Calculated properties

At the DFT-r2SCAN level, tetragonal ScTiCu4ZnGa (space group P4/mmm, #123) shows an average net Bader charge per Sc atom of 1.51 e, an average net Bader charge per Ti atom of 1.36 e, an average net Bader charge per Cu atom of -0.63 e, an average net Bader charge per Zn atom of -0.08 e and an average net Bader charge per Ga atom of -0.29 e.
According to r²SCAN+rVV10, monolayer WSe2 on Ti(11-20) (remark: the sheet didn't stay whole) has a W_ad (unrelaxed) of 1.85 J/m2, a vertical separation d_z at the interface of 2.31 Å, a contact work function of 3.28 eV and a vacuum level shift on adding the 2D layer of 0.852 eV.
At the r²SCAN + SOC level, monoclinic (BIBr2)(BI3) (space group Pm, #6) shows a valence-band spin splitting Δ_v of 4 meV, a magnitude of the conduction-band spin splitting of 12 meV and a conduction-band spin-splitting coefficient α of 0.05 eV Å.
At the DFT-r2SCAN level, a-Si0.32La0.28Al0.24Mg0.16O1.58 (remark: a learned potential made the glass) shows a formation energy per atom of -3.228 eV/atom.